Simulation summary

## Ge
DFT-PBEsol results
volume of the conventional unit cell: 182.7 Å³
number of atoms in the cell: 8
volume per atom: 22.84 Å³

## monoclinic La6SbBi3As2 in C2
PET-OMAD-S (machine-learned potential) results
volume of the conventional unit cell (24 atoms): 796.6 Å³

## rhombohedral Na3ZrSbO6 in R-3c
DFT-r2SCAN results
cell volume (hexagonal axes, Z = 6): 886.4 Å³

## rhombohedral AlGa4As5 in R3m
MACE-MPA-0 (machine-learned potential) results
unit cell volume (hexagonal axes): 707.3 Å³
number of formula units Z: 3